Simulation summary

formula, space group, method, remark, magnetic moment [μB/formula unit]
AlRuLa2O6, P4/mmm, DFT (PBEsol), doubtful, 0.49
GaAu2Mn, Pmmm, WC, -, 0.00
CuCrAs, P-62m, r2SCAN meta-GGA, not the ground state, 4.00
UP2O8Cl, C2/m, r2SCAN meta-GGA, -, 0.00
Ac2NiTcO6, P21/c, r2SCAN+U, -, 0.00
BaMg5Sb4, P-3m1, r2SCAN+rVV10, -, 0.00
CuYBaTe2S, Cmcm, r2SCAN meta-GGA, -, 0.00
InZn2AgSe4, I-42m, r2SCAN+rVV10, -, 0.00
Cu3FeSb4Te4, Pm, SOGGA, not the ground state, 2.43
V3AuC2, P63/mmc, r2SCAN meta-GGA, -, 0.00
TaCrTe4, Pmn21, DFT-LDA, another spin order may be lower, 2.72
In2TiGe, P4/nmm, r2SCAN meta-GGA, -, 0.00
CaPdSn2, Cmcm, r2SCAN meta-GGA, -, 0.00
OsHBr6, C2/m, r2SCAN+SOC, -, 0.00
Ni3V2Ge, P63/mmc, r2SCAN meta-GGA, -, 4.02
VMnKF6, P312, DFT (PBEsol), another spin order may be lower, 7.00
KCdSb3O6, R3, r2SCAN meta-GGA, -, 0.00
In2WN2, P-6, r2SCAN meta-GGA, -, 0.00
antiperovskite InLa3N, -, DFT (PBE), -, 0.00
W2TiSi3O14, C2, r2SCAN meta-GGA, -, 0.00
Co2BiBP2O10, P21/m, r2SCAN+U, -, 0.00
Ga3MnSc2, P63/mmc, r2SCAN meta-GGA, -, 2.08
V4YGd3O16, C222, r2SCAN+U, the magnetic order is undecided, 7.00
Heusler SnMnNi2, -, DFT-LDA, -, 3.77
Mg6FeGe2, P-62m, HSE03, "doubtful: the run may have ended in a false, metastable or unconverged electronic or spin state; another spin order may be lower", 2.14
MoTi2Ta2P5, P-6m2, HSE06 hybrid DFT, another spin order may be lower, 1.70
Sn2PbCl6, Pnma, r2SCAN+rVV10, -, 0.00
RhPtAgO4, Imma, r2SCAN meta-GGA, -, 0.00
SrRu2O4, P-1, r2SCAN meta-GGA, -, 0.00
VCuLa4O8, Cmmm, PBE+U, another spin order may be lower, 2.14
In3Pd2Sc3, P-62m, r2SCAN meta-GGA, -, 0.00
Co2Ta, Fd-3m, DFT-LDA, -, 0.00